Calculated properties

PBEsol+DMFT run on GdFeC2 [Amm2, no. 38] finished: electronic heat capacity coefficient γ = 13.168 mJ/(mol K²)